DFT results

Task: estimate the PBEsol+U+V result for monoclinic iron sesquioxide [C2/m] (element: Fe).
Answer: average Hubbard interaction ⟨U⟩ by the linear-response (LR) method 6.24 eV, average metal–ligand intersite Hubbard V from linear response 1.20 eV and d-projected weight at the valence-band maximum (VBM) within PBEsol+U+V 14 %

Q: What does PBEsol+U+V give for Co2VO4 [I41/amd] (element: V)?
A: The average Hubbard interaction ⟨U⟩ by the linear-response (LR) method is 6.23 eV, the average metal–ligand intersite Hubbard V from linear response is 1.53 eV and the d-projected weight at the valence-band maximum (VBM) within PBEsol+U+V is 37 %.

Q: What does PBEsol+U+V give for orthorhombic NiMn2(BO3)2 [P21212] (element: Mn)?
A: The average Hubbard interaction ⟨U⟩ by the linear-response (LR) method is 6.21 eV, the average metal–ligand intersite Hubbard V from linear response is 0.65 eV and the d-projected weight at the valence-band maximum (VBM) within PBEsol+U+V is 26 %.

Q: What does PBEsol+U+V give for rhombohedral MnTcO3 [R3c] (element: Tc)?
A: The average Hubbard interaction ⟨U⟩ by the linear-response (LR) method is 4.87 eV, the average metal–ligand intersite Hubbard V from linear response is 1.19 eV and the d-projected weight at the valence-band maximum (VBM) within PBEsol+U+V is 34 %.

Q: What does PBEsol+U+V give for trigonal Fe2TiO6 [P312] (element: Fe)?
A: The average Hubbard interaction ⟨U⟩ by the linear-response (LR) method is 7.43 eV, the average metal–ligand intersite Hubbard V from linear response is 1.46 eV and the d-projected weight at the valence-band maximum (VBM) within PBEsol+U+V is 5 %.

Q: What does PBEsol+U+V give for orthorhombic Ni2SnS4 [Cmmm] (element: Ni)?
A: The average Hubbard interaction ⟨U⟩ by the linear-response (LR) method is 6.96 eV, the average metal–ligand intersite Hubbard V from linear response is 0.46 eV and the d-projected weight at the valence-band maximum (VBM) within PBEsol+U+V is 5 %.